| formula | symmetry | theory | result |
|---|---|---|---|
| Sn3PtIr2La3 | P-62m | r²SCAN | Fermi-level density of states g(E_F) in the presence of SOC 0.41 per eV per atom |
| ZrTaAl2 | Pnma | r²SCAN | Fermi-level density of states g(E_F) in the presence of SOC 0.42 per eV per atom; E_coh (SOC) 5.44 eV per atom |
| SnZn2 | Imm2 | r²SCAN | Fermi-level density of states g(E_F) in the presence of SOC 0.27 per eV per atom |
| KMnIrAs2 | I-4m2 | r²SCAN | Fermi-level density of states g(E_F) in the presence of SOC 0.31 per eV per atom |
| Ga2AuTi5 | I4/mcm | r²SCAN | Fermi-level density of states g(E_F) in the presence of SOC 0.64 per eV per atom |
| Sn3Ag5 | Cmcm | r²SCAN | Fermi-level density of states g(E_F) in the presence of SOC 0.37 per eV per atom |
| Ag3PtCl8 | C222 | r2SCAN+rVV10 | Fermi-level density of states g(E_F) in the presence of SOC 0.46 per eV per atom |
| Sc6AsTe3Se2 | C2/m | r²SCAN | Fermi-level density of states g(E_F) in the presence of SOC 0.49 per eV per atom |